Computed values

Within r²SCAN with HSE06's shift, amorphous Hf0.5Si0.37La0.13O1.58N0.24 (remark: a learned potential made the glass) is found to have a calculated Tauc gap of 4.497 eV and a refractive index at 633 nm of 1.953.

LaCrO4Br (space group C2/m) was studied in r²SCAN + SOC, where its SOC-induced valence-band spin splitting equals 0.00 meV, its spin-splitting parameter α of the valence band equals 0.00 eV Å, its conduction-band spin splitting equals 0.00 meV and its linear spin-splitting coefficient of the conduction band equals 0.00 eV Å.

Within DFT-HSE06, YPt2Cu (space group P4/mmm) is found to have a volume of 16.7 A^3/atom.

Li2N8H24Te2 (space group #2) was studied in r²SCAN+rVV10, where its calculated minimum vertical band gap in the presence of SOC equals 1.68 eV.

Lu7Bi8ZrO32 (lutetium bismuth zirconium oxide) (space group #23) was studied in B3LYP, where its volume equals 12.9 A^3/atom.

Within r²SCAN+U and HSE06, Sr3MnSi2O8 (space group P-3m1) (remark: has imaginary modes) is found to have a high-frequency dielectric constant of 3.10, a n of 1.76, a birefringence δ of 0.046, a below-gap reflectance of 0.076, a high-frequency polarizability α∞ of 18.1 Å³ per formula unit and a highest LO frequency of the IR-active modes of 1120 cm^-1.

Within TM, IrRu7 (space group Fm-3m) (+0.75% shear strain between [110] and [001]) is found to have a DOS within ~0.2 eV of EF of 1.002 states/eV per atom.

Ga2ZnTe2Se2 (space group #1) was studied in r²SCAN+rVV10, where its root-mean-square displacement of tellurium atoms along a at 298 K equals 0.106 Å, its u_rms(Te) along b at 298 K equals 0.102 Å, its rms thermal displacement of Te atoms parallel to c at 298 K equals 0.104 Å, its root-mean-square displacement of selenium atoms along a at 298 K equals 0.103 Å, its u_rms(Se) along b at 298 K equals 0.107 Å and its rms thermal displacement of Se atoms parallel to c at 298 K equals 0.100 Å.